According to r2SCAN, Ag8ZnAl2 (space group C2/m) (remark: metallic, and in good metals electrons carry most of the heat) has a bulk over shear modulus of 3.58, a longitudinal sound speed of 4.05 km/s, a transverse sound speed of 1.83 km/s, a mean sound speed of 2.06 km/s, a Debye temperature of 241 K and a minimum lattice thermal conductivity of 0.66 W/(m K).
At the r2SCAN+U level, BaMn2Si2O7 (space group C2/c) shows a bulk over shear modulus of 2.04, a longitudinal sound speed of 5.17 km/s, a transverse sound speed of 2.81 km/s, a mean sound speed of 3.14 km/s, a Debye temperature of 389 K and a minimum lattice thermal conductivity of 1.0 W/(m K).
According to r2SCAN, Sc2AgIn3 (space group Pmm2) (remark: metallic, and in good metals electrons carry most of the heat) has a bulk over shear modulus of 1.92, a longitudinal sound speed of 4.33 km/s, a transverse sound speed of 2.40 km/s, a mean sound speed of 2.67 km/s, a Debye temperature of 285 K and a minimum lattice thermal conductivity of 0.65 W/(m K).
At the r2SCAN+U level, Ca3MnO4 (space group Pmmm) shows a bulk over shear modulus of 1.62, a longitudinal sound speed of 7.75 km/s, a transverse sound speed of 4.51 km/s, a mean sound speed of 5.01 km/s, a Debye temperature of 633 K and a minimum lattice thermal conductivity of 1.7 W/(m K).
According to r2SCAN, beryllium metaphosphate (space group P21/c) has a bulk over shear modulus of 1.16, a longitudinal sound speed of 6.34 km/s, a transverse sound speed of 4.01 km/s, a mean sound speed of 4.41 km/s, a Debye temperature of 581 K and a minimum lattice thermal conductivity of 1.6 W/(m K).
According to r2SCAN, matlockite-type strontium fluorochloride (space group P4/nmm) has a bulk over shear modulus of 1.97, a longitudinal sound speed of 4.79 km/s, a transverse sound speed of 2.64 km/s, a mean sound speed of 2.94 km/s, a Debye temperature of 323 K and a minimum lattice thermal conductivity of 0.77 W/(m K).
According to r2SCAN+rVV10, C7H7MgNO6 (space group C2/c) has a bulk over shear modulus of 1.67, a longitudinal sound speed of 5.70 km/s, a transverse sound speed of 3.29 km/s, a mean sound speed of 3.65 km/s, a Debye temperature of 520 K and a minimum lattice thermal conductivity of 1.6 W/(m K).
At the r2SCAN level, Sr3Pt2In3 (space group C2/m) (remark: metallic, and in good metals electrons carry most of the heat) shows a bulk over shear modulus of 2.08, a longitudinal sound speed of 3.12 km/s, a transverse sound speed of 1.69 km/s, a mean sound speed of 1.88 km/s, a Debye temperature of 183 K and a minimum lattice thermal conductivity of 0.39 W/(m K).
At the r2SCAN level, Ta2Ru5SiB2 (space group P4/mbm) (remark: metallic, and in good metals electrons carry most of the heat) shows a bulk over shear modulus of 1.83, a longitudinal sound speed of 6.60 km/s, a transverse sound speed of 3.71 km/s, a mean sound speed of 4.12 km/s, a Debye temperature of 529 K and a minimum lattice thermal conductivity of 1.4 W/(m K).
At the r2SCAN level, MgAu2ZnGa (space group P3m1) (remark: metallic, and in good metals electrons carry most of the heat) shows a bulk over shear modulus of 2.97, a longitudinal sound speed of 3.68 km/s, a transverse sound speed of 1.77 km/s, a mean sound speed of 2.00 km/s, a Debye temperature of 226 K and a minimum lattice thermal conductivity of 0.58 W/(m K).
According to r2SCAN, cesium hexafluorohafnate (space group P-3m1) has a bulk over shear modulus of 2.03, a longitudinal sound speed of 2.80 km/s, a transverse sound speed of 1.53 km/s, a mean sound speed of 1.70 km/s, a Debye temperature of 188 K and a minimum lattice thermal conductivity of 0.45 W/(m K).
According to r2SCAN, Sc2TaRu3 (space group Cmmm) (remark: metallic, and in good metals electrons carry most of the heat) has a bulk over shear modulus of 1.97, a longitudinal sound speed of 5.68 km/s, a transverse sound speed of 3.12 km/s, a mean sound speed of 3.48 km/s, a Debye temperature of 411 K and a minimum lattice thermal conductivity of 1.0 W/(m K).
At the r2SCAN+rVV10 level, CuZrF6·4H2O (space group P21/c) shows a bulk over shear modulus of 1.42, a longitudinal sound speed of 3.86 km/s, a transverse sound speed of 2.33 km/s, a mean sound speed of 2.57 km/s, a Debye temperature of 359 K and a minimum lattice thermal conductivity of 1.0 W/(m K).
According to r2SCAN, NZP-type BaTi4(PO4)6 has a bulk over shear modulus of 1.23, a longitudinal sound speed of 6.71 km/s, a transverse sound speed of 4.19 km/s, a mean sound speed of 4.61 km/s, a Debye temperature of 581 K and a minimum lattice thermal conductivity of 1.5 W/(m K).
According to r2SCAN, Sc6Ni5Pd (space group Cmmm) (remark: metallic, and in good metals electrons carry most of the heat) has a bulk over shear modulus of 2.46, a longitudinal sound speed of 5.58 km/s, a transverse sound speed of 2.87 km/s, a mean sound speed of 3.21 km/s, a Debye temperature of 380 K and a minimum lattice thermal conductivity of 0.99 W/(m K).
According to r2SCAN, BaCo2Ga6Al3 (space group P6/mmm) (remark: metallic, and in good metals electrons carry most of the heat) has a bulk over shear modulus of 1.34, a longitudinal sound speed of 5.35 km/s, a transverse sound speed of 3.27 km/s, a mean sound speed of 3.61 km/s, a Debye temperature of 416 K and a minimum lattice thermal conductivity of 0.99 W/(m K).
At the r2SCAN level, DyWO4Cl (space group C2/m) shows a bulk over shear modulus of 4.02, a longitudinal sound speed of 4.18 km/s, a transverse sound speed of 1.81 km/s, a mean sound speed of 2.04 km/s, a Debye temperature of 235 K and a minimum lattice thermal conductivity of 0.65 W/(m K).
According to r2SCAN, LaSb3O9 (space group Cmcm) has a bulk over shear modulus of 2.43, a longitudinal sound speed of 6.10 km/s, a transverse sound speed of 3.15 km/s, a mean sound speed of 3.52 km/s, a Debye temperature of 443 K and a minimum lattice thermal conductivity of 1.2 W/(m K).
At the r2SCAN level, BaMg2Cu (space group Cmcm) (remark: metallic, and in good metals electrons carry most of the heat) shows a bulk over shear modulus of 1.69, a longitudinal sound speed of 3.60 km/s, a transverse sound speed of 2.07 km/s, a mean sound speed of 2.30 km/s, a Debye temperature of 227 K and a minimum lattice thermal conductivity of 0.47 W/(m K).
According to r2SCAN+rVV10, Sn3TeSe2 (space group P-3m1) (remark: metallic, and in good metals electrons carry most of the heat) has a bulk over shear modulus of 1.63, a longitudinal sound speed of 3.91 km/s, a transverse sound speed of 2.27 km/s, a mean sound speed of 2.52 km/s, a Debye temperature of 246 K and a minimum lattice thermal conductivity of 0.51 W/(m K).
According to r2SCAN, ScPd2Si (space group Cmcm) (remark: metallic, and in good metals electrons carry most of the heat) has a bulk over shear modulus of 2.47, a longitudinal sound speed of 5.59 km/s, a transverse sound speed of 2.87 km/s, a mean sound speed of 3.21 km/s, a Debye temperature of 380 K and a minimum lattice thermal conductivity of 1.0 W/(m K).
At the r2SCAN+rVV10 level, Cu2Al2Te3S (space group C2) shows a bulk over shear modulus of 2.21, a longitudinal sound speed of 4.55 km/s, a transverse sound speed of 2.41 km/s, a mean sound speed of 2.70 km/s, a Debye temperature of 276 K and a minimum lattice thermal conductivity of 0.62 W/(m K).
According to r2SCAN, Hf2NbSi2 (space group P4/mbm) (remark: metallic, and in good metals electrons carry most of the heat) has a bulk over shear modulus of 1.43, a longitudinal sound speed of 5.77 km/s, a transverse sound speed of 3.47 km/s, a mean sound speed of 3.84 km/s, a Debye temperature of 443 K and a minimum lattice thermal conductivity of 1.1 W/(m K).
At the r2SCAN level, YO (space group Fddd) (remark: metallic, and in good metals electrons carry most of the heat) shows a bulk over shear modulus of 1.97, a longitudinal sound speed of 5.50 km/s, a transverse sound speed of 3.03 km/s, a mean sound speed of 3.38 km/s, a Debye temperature of 369 K and a minimum lattice thermal conductivity of 0.87 W/(m K).
According to r2SCAN, Ca2Ni4GaGe3 (space group P-4m2) (remark: metallic, and in good metals electrons carry most of the heat) has a bulk over shear modulus of 2.59, a longitudinal sound speed of 5.10 km/s, a transverse sound speed of 2.57 km/s, a mean sound speed of 2.89 km/s, a Debye temperature of 340 K and a minimum lattice thermal conductivity of 0.89 W/(m K).
According to r2SCAN+rVV10, In3Se2 (space group Fdd2) (remark: metallic, and in good metals electrons carry most of the heat) has a bulk over shear modulus of 2.90, a longitudinal sound speed of 3.02 km/s, a transverse sound speed of 1.47 km/s, a mean sound speed of 1.65 km/s, a Debye temperature of 167 K and a minimum lattice thermal conductivity of 0.38 W/(m K).
According to r2SCAN+rVV10, AgSn2SbTe4 (space group P2/m) (remark: metallic, and in good metals electrons carry most of the heat) has a bulk over shear modulus of 2.40, a longitudinal sound speed of 3.43 km/s, a transverse sound speed of 1.78 km/s, a mean sound speed of 1.99 km/s, a Debye temperature of 192 K and a minimum lattice thermal conductivity of 0.41 W/(m K).
According to r2SCAN, Ca3PdN (space group Pm-3m) (remark: metallic, and in good metals electrons carry most of the heat) has a bulk over shear modulus of 1.80, a longitudinal sound speed of 5.34 km/s, a transverse sound speed of 3.02 km/s, a mean sound speed of 3.36 km/s, a Debye temperature of 358 K and a minimum lattice thermal conductivity of 0.81 W/(m K).
According to r2SCAN, YBiSn2O7 (space group Imma) has a bulk over shear modulus of 1.99, a longitudinal sound speed of 6.38 km/s, a transverse sound speed of 3.50 km/s, a mean sound speed of 3.90 km/s, a Debye temperature of 491 K and a minimum lattice thermal conductivity of 1.3 W/(m K).
At the r2SCAN level, TiAgGa2 (space group P4/mmm) (remark: metallic, and in good metals electrons carry most of the heat) shows a bulk over shear modulus of 2.13, a longitudinal sound speed of 4.97 km/s, a transverse sound speed of 2.67 km/s, a mean sound speed of 2.98 km/s, a Debye temperature of 353 K and a minimum lattice thermal conductivity of 0.91 W/(m K).
At the r2SCAN level, La2Mg7 (space group R-3m) (remark: metallic, and in good metals electrons carry most of the heat) shows a bulk over shear modulus of 1.77, a longitudinal sound speed of 4.67 km/s, a transverse sound speed of 2.65 km/s, a mean sound speed of 2.94 km/s, a Debye temperature of 292 K and a minimum lattice thermal conductivity of 0.62 W/(m K).
At the r2SCAN+U level, Mg2CrWO6 (space group P21/c) shows a bulk over shear modulus of 2.04, a longitudinal sound speed of 7.23 km/s, a transverse sound speed of 3.93 km/s, a mean sound speed of 4.39 km/s, a Debye temperature of 605 K and a minimum lattice thermal conductivity of 1.8 W/(m K).